First-principles data

Nb14PtSn in Cmmm, neutral Sn antisite on the Nb site (Sn_Nb) (site 5 of 6), 32-atom simulation cell | r²SCAN | average nearest-neighbor outward relaxation at the defect site: 0.034 angstrom | maximum change in position of a host atom: 0.136 angstrom
IO6PbSc in P312, neutral vacant O site (Va_O), 27-atom simulation cell | r²SCAN | average nearest-neighbor outward relaxation at the defect site: 0.079 angstrom | maximum change in position of a host atom: 0.298 angstrom
AuY2Zn in P4/mmm, neutral Au antisite on the Zn site (Au_Zn), 32-atom simulation cell | r²SCAN | average nearest-neighbor outward relaxation at the defect site: -0.003 angstrom | maximum change in position of a host atom: 0.082 angstrom
InCrGaF6 in C2, neutral F vacancy (site 3 of 3), 27-atom cell | HSE06 | average nearest-neighbor outward relaxation at the defect site: -0.315 angstrom | maximum change in position of a host atom: 0.894 angstrom
IrSiTa in Pnma, neutral vacant Ir site (Va_Ir), 24-atom simulation cell | r²SCAN | average nearest-neighbor outward relaxation at the defect site: -0.140 angstrom | maximum change in position of a host atom: 0.161 angstrom
ordered Mg0.25Cd0.75S0.25Te0.75 in R3m, neutral vacant Cd site (Va_Cd) (next to 1 S and 3 Te), 32-atom simulation cell | r²SCAN | average nearest-neighbor outward relaxation at the defect site: -0.191 angstrom | maximum change in position of a host atom: 0.219 angstrom
AuNi2Sn4 in R-3m, neutral Sn antisite on the Ni site (Sn_Ni), 28-atom simulation cell | r²SCAN | average nearest-neighbor outward relaxation at the defect site: 0.210 angstrom | maximum change in position of a host atom: 0.253 angstrom
Ba8Ga2Zn in P-1, neutral vacant Ga site (Va_Ga), 33-atom simulation cell | r²SCAN | average nearest-neighbor outward relaxation at the defect site: 0.085 angstrom | maximum change in position of a host atom: 0.380 angstrom